First-principles data

Co2Fe0.5V0.5Al in No. 225, random alloy; r²SCAN; mixing energy: 9.1 meV/atom; interaction parameter: 0.145 eV per shared site; net spin moment: 0.87 μB/atom; density: 7.13 g/cm³; volume above Vegard's law: 0.3 %
NiW0.25Mo0.75O4 in No. 13, random alloy; r²SCAN+U; mixing energy: -0.2 meV/atom; interaction parameter: -0.005 eV per shared site; net spin moment: 0.00 μB/atom; density: 6.26 g/cm³; volume above Vegard's law: -0.1 %
Ba0.25Ca0.75MoO4 in No. 88, random alloy; r²SCAN; mixing energy: 19.9 meV/atom; interaction parameter: 0.637 eV per shared site; density: 4.47 g/cm³; volume above Vegard's law: 0.2 %
Al0.5Tb0.5B2 in No. 191, random alloy; r²SCAN (remark: The cell didn't keep the structure that is given, since its atoms moved up to 1.0 Å from their sites, so its values are those of a distorted form); mixing energy: 52.0 meV/atom; interaction parameter: 0.624 eV per shared site; density: 5.77 g/cm³; volume above Vegard's law: 7.2 %
La0.75Y0.25VO4 in I41/amd, random alloy; r²SCAN; mixing energy: 6.6 meV/atom; interaction parameter: 0.211 eV per shared site; density: 4.54 g/cm³; volume above Vegard's law: 0.1 %
GdTi0.125Al0.875O3 in No. 62, random alloy; r²SCAN+U; mixing energy: 10.4 meV/atom; interaction parameter: 0.473 eV per shared site; net spin moment: 1.37 μB/atom; density: 7.37 g/cm³; volume above Vegard's law: 0.3 %
SrV0.25Ge0.75O3 in Pm-3m, random alloy; r²SCAN+U; mixing energy: -7.1 meV/atom; interaction parameter: -0.190 eV per shared site; net spin moment: 0.05 μB/atom; density: 6.04 g/cm³; volume above Vegard's law: 0.5 %
TiMgRh in I4/mmm, random alloy; r²SCAN; mixing energy: 94.3 meV/atom; interaction parameter: 0.566 eV per shared site; density: 5.98 g/cm³; volume above Vegard's law: 1.2 %